Calculated properties

formula, space group, theory, unit cell volume [Å³], number of atoms in the cell, volume per atom [Å³]
Br5 F1 Pt1 Tl2, I4mm, SevenNet-0 (machine-learned potential), 542.8, 18, 30.15